{"compound": "orthorhombic Bi3In4", "space_group": "Cmcm, no. 63", "method": "r2SCAN+rVV10", "unit cell volume [Å³]": 819.6, "number of atoms in the cell": 28, "volume per atom [Å³]": 29.27}
{"compound": "tetragonal Ga3GeRe2", "space_group": "P4mm, no. 99", "method": "PBE", "unit cell volume [Å³]": 89.10, "number of atoms in the cell": 6}
{"compound": "Ti2VCN2", "space_group": "P3m1", "method": "PBEsol", "unit cell volume [Å³]": 54.88, "number of atoms in the cell": 6}
{"compound": "Zr2InAl", "space_group": "Cmmm", "method": "PBEsol", "unit cell volume [Å³]": 160.9, "number of atoms in the cell": 8, "volume per atom [Å³]": 20.11}
{"compound": "monoclinic C2Cl4S2", "space_group": "P21/c, no. 14", "method": "rVV10", "volume of the unit cell (Z = 2) [Å³]": 341.1}
{"compound": "rhombohedral CrF6Zn", "space_group": "R-3, no. 148", "method": "r2SCAN", "conventional cell volume (hexagonal axes) [Å³]": 286.8, "number of formula units Z": 3, "volume per atom [Å³]": 11.95}
{"compound": "cubic Mn2MoPt", "space_group": "F-43m, no. 216", "method": "PBEsol", "volume of the conventional unit cell [Å³]": 219.2, "number of formula units Z": 4, "volume per atom [Å³]": 13.70}
{"compound": "trigonal S3SeSnZr", "space_group": "P3m1, no. 156", "method": "PBE+D3(BJ)", "cell volume V [Å³]": 138.0, "number of atoms in the cell": 6}
{"compound": "hexagonal C3TaTi2", "space_group": "P-6m2, no. 187", "method": "PBE", "cell volume (Z = 2) [Å³]": 149.7}
{"compound": "monoclinic Ag3Ga7", "space_group": "C2/m, no. 12", "method": "r2SCAN", "volume of the unit cell [Å³]": 350.4, "number of formula units Z": 2}
{"compound": "tetragonal AlHf2In", "space_group": "P4/mmm, no. 123", "method": "r2SCAN", "unit-cell volume [Å³]": 79.76, "number of formula units Z": 1}
{"compound": "tetragonal LuSiTi", "space_group": "I4/mmm, no. 139", "method": "PBEsol", "conventional cell volume [Å³]": 225.2, "number of atoms in the cell": 12}